Calculated properties

r2SCAN run on Ti4IrS8 [C2/m] finished: color coordinate L* = 66, CIELAB red-green coordinate a* = 0.00, yellowness (b*) = 0.00, CIELAB chroma C* = 0.00
r2SCAN run on V8MoRu2 [C2/m] finished: color coordinate L* = 82, CIELAB red-green coordinate a* = 0.00, yellowness (b*) = 2, CIELAB chroma C* = 2
r2SCAN run on Cr3Ir [Pm-3n] finished: color coordinate L* = 82, CIELAB red-green coordinate a* = -1, yellowness (b*) = 1, CIELAB chroma C* = 2
r2SCAN run on Sr2Au3In4Bi [P-4m2] finished: color coordinate L* = 80, CIELAB red-green coordinate a* = 2, yellowness (b*) = 1, CIELAB chroma C* = 2
r2SCAN run on SrPd4Pt2 [I4/mmm] finished: color coordinate L* = 80, CIELAB red-green coordinate a* = -2, yellowness (b*) = 7, CIELAB chroma C* = 7
r2SCAN run on YZr2Rh3 [P4/mmm] finished: color coordinate L* = 72, CIELAB red-green coordinate a* = 2, yellowness (b*) = 7, CIELAB chroma C* = 8
r2SCAN run on Fe3Co4Rh [P4/mmm] finished: color coordinate L* = 80, CIELAB red-green coordinate a* = 2, yellowness (b*) = 2, CIELAB chroma C* = 3
r2SCAN run on NpCoBeP2 [I-4m2] finished: color coordinate L* = 75, CIELAB red-green coordinate a* = 1, yellowness (b*) = 3, CIELAB chroma C* = 3